Computed values

[RPBE] Ni3IrO8 (10-1) in P2/m, monoclinic, slab: large: *OH adsorption energy ΔE from RPBE = 1.67 eV, *OOH adsorption energy ΔE from RPBE = 4.50 eV, E_ads(OH) − E_ads(OOH) (RPBE) = -2.83 eV